According to rev-vdW-DF2, TaW3S8 in Imm2 has a unit cell volume (Z = 2) of 437.6 Å³.

At the PBE level, SbOF in Pnma shows a unit cell volume of 226.4 Å³, a number of formula units Z of 4 and a volume per atom of 18.87 Å³.

At the BEEF-vdW level, HfTiNbMn3 in I4/mmm (remark: doubtful) shows a unit cell volume (Z = 4) of 348.8 Å³ and a volume per atom of 14.53 Å³.

At the r²SCAN+rVV10 level, Ni2AgCu3 in P4/mmm shows a unit cell volume of 71.32 Å³ and a number of atoms in the cell of 6.

At the r2SCAN level, Sr3Si2Sb4 in C2/c shows a unit cell volume (36 atoms) of 1183 Å³ and a volume per atom of 32.86 Å³.

At the PBEsol level, Ge2SiC3 in P3m1 shows a unit cell volume of 69.75 Å³, a number of formula units Z of 1 and a volume per atom of 11.62 Å³.

According to r²SCAN+rVV10, SrSe in P63/mmc has a unit cell volume (4 atoms) of 123.1 Å³.

According to r²SCAN+rVV10, Sr3GeS4 in Pmm2 has a unit cell volume of 207.3 Å³ and a number of formula units Z of 1.

According to r2SCAN, Fe10AlB3 in Fm-3m has a unit cell volume of 1204 Å³ and a number of formula units Z of 8.

At the r2SCAN level, W5Nb3 in Pm shows a unit cell volume of 135.2 Å³ and a number of atoms in the cell of 8.

At the PBE+U level, Li2VOF5 in P31 shows a unit cell volume (27 atoms) of 285.9 Å³.

At the r2SCAN level, ScAgGe in P-62m shows a unit cell volume (9 atoms) of 165.4 Å³.

At the PBE level, PbTiO3 in Amm2 shows a unit cell volume of 130.9 Å³, a number of atoms in the cell of 10 and a volume per atom of 13.09 Å³.

At the PBEsol level, Ca4SnSiO8 in Cmmm shows a unit cell volume of 335.8 Å³ and a number of atoms in the cell of 28.

According to r²SCAN+rVV10, In5P3S2Br2 in Imm2 has a unit cell volume (24 atoms) of 665.0 Å³.

At the PBE level, InSc2AlN4 in P3m1 shows a unit cell volume of 111.2 Å³, a number of formula units Z of 1 and a volume per atom of 13.90 Å³.

At the r2SCAN level, Nb2PbB3 in Cmmm shows a unit cell volume of 337.4 Å³, a number of formula units Z of 4 and a volume per atom of 14.06 Å³.

According to HSE06, In2PAs in Cm has a unit cell volume (16 atoms) of 432.7 Å³.

According to r2SCAN, NaPdPtZn3 in C2221 has a unit cell volume (Z = 4) of 442.8 Å³.

According to r²SCAN+rVV10, Sn3As4 in R-3m has a unit cell volume (hexagonal axes) of 497.5 Å³ and a number of formula units Z of 3.

At the PBEsol level, Sb3Te3O in P63/m shows a unit cell volume of 413.7 Å³, a number of formula units Z of 2 and a volume per atom of 29.55 Å³.

According to LDA, AgInAu in Ima2 has a unit cell volume (Z = 4) of 223.1 Å³.

At the r2SCAN level, CrNiRu3 in P21/m shows a unit cell volume of 127.8 Å³ and a number of formula units Z of 2.

At the r2SCAN level, CaSc3O5 in Cmcm shows a unit cell volume (36 atoms) of 423.4 Å³.

According to r2SCAN, RbY(SO4)2 in P2/c has a unit cell volume (Z = 2) of 347.0 Å³.

According to r²SCAN+rVV10, MgTaNi2 in P4/mmm has a unit cell volume of 58.60 Å³ and a number of atoms in the cell of 4.

According to WC, BaHgF4 in R-3m has a unit cell volume (hexagonal axes, 18 atoms) of 303.2 Å³.

At the r2SCAN level, BaGdCo2O5 in P4/mmm shows a unit cell volume (Z = 1) of 114.1 Å³ and a volume per atom of 12.68 Å³.

At the r²SCAN+rVV10 level, Sr2CaRh in Cmcm shows a unit cell volume (Z = 4) of 549.9 Å³.

According to SevenNet-0 (machine-learned potential), GeTiO4 in P21 has a unit cell volume (12 atoms) of 256.4 Å³.

According to r2SCAN, AlTaO4 in I-4m2 has a unit cell volume (Z = 2) of 137.0 Å³.

According to r²SCAN+SOC, SrCuIn2Ge in I4mm has a unit cell volume (10 atoms) of 229.3 Å³.